Computed values

H3 Li1 O5 S1 (Pna21), conduction electrons
functional: HSE06 with spin–orbit coupling
Seebeck coefficient α for a doping density of 1e+18/cm³ at 300 K: -425 uV/K
Seebeck coefficient α for a doping density of 1e+19/cm³ at 300 K: -233 uV/K
Seebeck coefficient α for a doping density of 1e+20/cm³ at 300 K: -78 uV/K